Simulation summary

Formula; Symmetry; Theory; Energy relative to fcc [meV atom⁻¹]
Cu; Im-3m; PET-OMAD-S (machine-learned potential); 30.77